First-principles data

Ba2P (#139) was studied in DFT-r2SCAN, where its atomic volume equals 35.9 Å³ per atom.
CrIrO4 (Cmmm) was studied in r²SCAN+U, where its bare Drude plasma energy equals 2.49 eV, its minimum unscreened plasma energy over polarizations equals 2.07 eV, its energy of the lowest-lying plasmon equals 11.68 eV, its total solar absorptance of an opaque surface equals 69 %, its luminous transmittance of a 10 nm thick film equals 70 % and its width of the energy range where the principal components of Re ε differ in sign equals 0.00 eV.
CoGaGe2 (#63) was studied in DFT-r2SCAN, where its bare Drude plasma energy equals 3.54 eV, its minimum unscreened plasma energy over polarizations equals 2.77 eV, its energy of the lowest-lying plasmon equals 18.11 eV, its total solar absorptance of an opaque surface equals 43 %, its luminous transmittance of a 10 nm thick film equals 15 % and its width of the energy range where the principal components of Re ε differ in sign equals 0.00 eV.
GaVO3 (#194) was studied in r²SCAN+U (remark: elastically unstable), where its calculated density equals 5.40 g cm⁻³.
Ra2P7I (#11) was studied in r²SCAN+rVV10, where its electron occupation of the 3p subshell per phosphorus atom equals 3.6, its electron occupation of the 5p subshell per iodine atom equals 5.7 and its normalized first moment of the occupied I 5p projected density of states about the VBM equals -2.75 eV.
Within DFT-HSE06, MnB2O4 (#15) is found to have a largest unsigned sphere-projected magnetic moment among manganese sites of 4.25 μ_B.
Within DFT-PBEsol, CuNb2Sb3 (#115) (ε = +1.5% along [001], all other strain components zero) is found to have a lowest ω_opt(Γ) (< 0 if imaginary) of 89.36 cm^-1.
CaMgGa4 (Immm) was studied in DFT-r2SCAN, where its absorption cross section per unit volume of a small sphere in water from 400 to 700 nm equals 7.5 μm²/μm³ and its absorption cross section per unit volume of a small sphere in water from 700 to 1350 nm equals 3.5 μm²/μm³.
Within DFT-PBEsol, CsNO2 (Imm2) is found to have an atomic volume of 24.9 Å³ per atom.
Within DFT-r2SCAN, Pt2GaCrO8 (#65) (at T = 600 K) is found to have a wavenumber below which modes carry 50% of the heat in a polycrystal with 100 nm grains of 116 cm^-1 and a wavenumber below which modes carry 90% of the heat in a polycrystal with 100 nm grains of 236 cm^-1.
SrNiIn4 (#63) was studied in DFT-r2SCAN, where its maximum phonon wavenumber equals 204 cm^-1, its average phonon frequency ⟨ω⟩ equals 108 cm^-1, its first-moment Debye temperature equals 208 K, its largest frequency gap in the phonon band structure equals 0 cm^-1, its zero-point energy equals 20.2 meV/atom and its heat capacity per unit mass at constant volume and 298 K equals 0.241 J/(g K).
Within DFT-r2SCAN, BaYSi2 (Cmcm) is found to have a free-carrier plasma frequency of 1.38 eV, a Fermi velocity vF (rms) of 4.14 ×10⁵ m/s, an interconnect figure of merit ρλ of 114 ×10⁻¹⁶ Ω m², a lowest plasma frequency ωp of 1.25 eV, a maximum plasma frequency of 1.53 eV and a ρ0λ along the best axis of 99.8 ×10⁻¹⁶ Ω m².